Computed values

| formula | space group | theory | remark | net magnetic moment [μB per formula unit] |
|---|---|---|---|---|
| InGaSeS$_{2}$ | Cmc2$_{1}$ | r2SCAN+rVV10 | - | 0.00 |
| PuCuSn | Pnma | DFT-r2SCAN | - | 0.00 |
| Li3FeH5 | Imm2 | DFT-r2SCAN | - | 0.00 |
| CdTl$_{3}$ | Pm$\bar{3}$m | DFT-r2SCAN | - | 0.00 |
| ZrCrN$_{2}$ | P4/mmm | DFT-PBEsol | another spin order may be lower | 2.85 |
| W2VSe6 | C2/m | optB88-vdW | another spin order may be lower | 0.74 |
| Eu$_{2}$Be$_{2}$AsP | P$\bar{6}$m2 | DFT-r2SCAN | - | 14.92 |
| LaScZr | P$\bar{6}$m2 | DFT-r2SCAN | - | 0.00 |
| MoB$_{2}$O$_{6}$ | C2 | DFT-r2SCAN | - | 0.00 |
| Na$_{3}$YCu$_{2}$Se$_{4}$ | Pmma | DFT-HSE06 | - | 0.00 |
| Ta$_{7}$Co$_{3}$ | P6/mmm | DFT-r2SCAN | - | 0.00 |
| VAsCl | P3m1 | PBE+D3(BJ) | - | 0.20 |